Calculated properties

Formula; Space group; Functional; Conventional cell volume (6 atoms) [Å³]
HfCuAu; P4/nmm; r²SCAN; 100.6